Calculations on monoclinic K<sub>2</sub>MoO<sub>4</sub>(100) (space group #12) (terminated by K over O, 2 O, K and MoO, from the bulk band edges) with r2SCAN yield a surface ionization energy of 5.07 eV. Calculations on orthorhombic BaSr<sub>3</sub>O<sub>4</sub>(201) (space group #65) (terminated by BaSr<sub>3</sub>O<sub>4</sub> over BaSr<sub>3</sub>O<sub>4</sub>, from the bulk band edges) with HSE06 yield a surface ionization energy of 4.27 eV. With mBEEF, we obtain for the (11-20) surface of KIrS2 (space group R-3m) (7.4 Å film) a surface ionization energy of 3.83 eV. With r2SCAN, we obtain for the (001) surface of CuGa3As2Te2 (space group P-4m2) a surface ionization energy of 5.36 eV. With HSE06, we obtain for monoclinic CuC<sub>4</sub>ONH<sub>7</sub>Cl(110) (space group #12) (terminated by O over H, from the bulk band edges) a surface ionization energy of 6.27 eV. Calculations on a (100)-oriented slab of CdHgS<sub>2</sub> (about 10 Å thick ({110} on the underlying cubic axes)) with r2SCAN yield an ionization energy of 5.90 eV. With r2SCAN+U, we obtain for monoclinic Ca<sub>2</sub>W<sub>3</sub>O<sub>8</sub>(22-3) (space group #8) (terminated by Ca<sub>2</sub>WO<sub>4</sub> (out of Ca<sub>2</sub>W<sub>3</sub>O<sub>8</sub>) over Ca<sub>2</sub>W<sub>3</sub>O<sub>8</sub>, from the bulk band edges) a surface ionization energy of 3.92 eV. Calculations on monoclinic C<sub>12</sub>H<sub>8</sub>Ca<sub>2</sub>O<sub>6</sub>(001) (space group #14) (terminated by H<sub>2</sub>O (out of C<sub>2</sub>H<sub>2</sub>O) over CaC<sub>2</sub>H, C, 2 C (out of C<sub>2</sub>H<sub>2</sub>O) and CO<sub>2</sub>, from the bulk band edges) with HSE06 yield a surface ionization energy of 6.12 eV. Calculations on the (20-1) surface of B-Ta2O5 (space group C2/c) (ending in O over O (out of 3 O), Ta, O, 2 O (out of 3 O) and Ta, from the bulk band edges) with HSE06 yield a surface ionization energy of 10.52 eV. With HSE06, we obtain for monoclinic CaTa<sub>2</sub>O<sub>6</sub>(010) (space group #12) (7.6 Å film) a surface ionization energy of 7.53 eV. With r2SCAN+rVV10, we obtain for the (110) surface of Zn2Sn2As3P (space group C2) (ending in half a plane of As over Zn, from the bulk band edges) a surface ionization energy of 4.76 eV. Calculations on hexagonal Ca<sub>2</sub>NI(10-10) (space group #194) (terminated by I (out of Ca<sub>2</sub>I) over 2 Ca (out of Ca<sub>2</sub>I) and 2 N, from the bulk band edges) with HSE06 yield a surface ionization energy of 5.95 eV. Calculations on monoclinic Rb<sub>2</sub>ZrMo<sub>3</sub>O<sub>12</sub>(100) (space group #15) (terminated by O over O and Rb, from the bulk band edges) with HSE06 yield a surface ionization energy of 8.16 eV. Calculations on the (100) surface of Pb3Sn2SeTe4 (space group Imm2) (8.9 Å film) with TM yield a surface ionization energy of 4.43 eV. With r2SCAN+rVV10, we obtain for monoclinic Mg<sub>2</sub>Sn<sub>2</sub>AsP<sub>3</sub>(001) (space group #5) (terminated by half a plane of As over Mg, from the bulk band edges) a surface ionization energy of 4.86 eV. Calculations on rhombohedral NaAgF<sub>2</sub>(010) (space group #166) (9.8 Å film) with HSE06 yield a surface ionization energy of 6.50 eV. Calculations on trigonal LaAlTeO<sub>6</sub>(10-12) (space group #163) with r2SCAN yield a surface ionization energy of 6.55 eV. Calculations on tetragonal BaSe<sub>3</sub>(001) (space group #113) (terminated by 2 Se over Se, from the bulk band edges) with r2SCAN+rVV10 yield a surface ionization energy of 6.06 eV. Calculations on monoclinic ScGa<sub>2</sub>AlO<sub>6</sub>(001) (space group #15) (5.2 Å film) with HSE06 yield a surface ionization energy of 8.08 eV. Calculations on the (001) surface of SrGaH5 (space group Pnma) (ending in H (out of GaH3) over GaH2 (out of GaH3) and 2 H, from the bulk band edges) with HSE06 yield a surface ionization energy of 6.80 eV. With r2SCAN, we obtain for rhombohedral La<sub>3</sub>RhO<sub>6</sub>(21-34) (space group #148) (terminated by La<sub>3</sub>RhO<sub>6</sub> over La<sub>3</sub>RhO<sub>6</sub>, from the bulk band edges) a surface ionization energy of 3.26 eV. Calculations on the (010) surface of In2Ga3N3As2 (space group Cm) (5.4 Å film) with PBEsol yield a surface ionization energy of 5.22 eV. Calculations on tetragonal LaPtAs(110) (space group #109) (7.4 Å film) with r2SCAN yield a surface ionization energy of 3.59 eV. With r2SCAN+rVV10, we obtain for tetragonal Ag<sub>2</sub>InAlTe<sub>4</sub>(110) (space group #82) (terminated by Te over AgIn, from the bulk band edges) a surface ionization energy of 5.29 eV.